Compound  Space group  Functional  Remark  Result
WHf8  I4/mmm  vdW-DF3-opt1  -  conventional cell volume 371.4 Å³; number of formula units Z 2
Al7PSb6  I-4m2  r2SCAN  -  conventional cell volume 784.8 Å³; number of formula units Z 2; volume per atom 28.03 Å³
MnAgO2  R-3m  PET-OMat-S (machine-learned potential)  doubtful: it relaxed to a cell whose proportions differ from the given one's by over 8%  volume of the unit cell (hexagonal axes, 12 atoms) 156.0 Å³
Al4Co5Nb  P4/mmm  r2SCAN  -  conventional cell volume 120.1 Å³; number of atoms in the cell 10
Np4S3O  Pm-3m  r2SCAN  -  cell volume V 164.5 Å³; number of atoms in the cell 8
silver tantalate  F-43m  r2SCAN  -  unit cell volume 1130 Å³; number of atoms in the cell 80
B3 aluminum arsenide  -  r²SCANh  -  cell volume 182.3 Å³; number of formula units Z 4
Pd2PtMg3  P4/mmm  SevenNet-l3i5 (machine-learned potential)  -  cell volume V (6 atoms) 96.31 Å³
B1 strontium telluride  -  PW91  -  cell volume (8 atoms) 303.3 Å³
rubidium dibromoiodide  R-3m  rev-vdW-DF2  -  unit cell volume (hexagonal axes, 12 atoms) 438.4 Å³
PtSTe  P3m1  LDA  -  unit cell volume 125.3 Å³; number of atoms in the cell 6
Hf2Ag  I4/mmm  HSE06  -  unit-cell volume (Z = 2) 124.8 Å³
KAu2PSe4  I222  SevenNet-l3i5 (machine-learned potential)  -  volume of the unit cell (Z = 2) 474.1 Å³
GaAsSe  P3m1  r2SCAN  -  unit cell volume 158.6 Å³; number of formula units Z 2
TiNa2K2Te4  C222  r2SCAN  -  cell volume V (18 atoms) 734.6 Å³
LiB2O2N  Cc  r2SCAN  -  cell volume V 161.8 Å³; number of atoms in the cell 24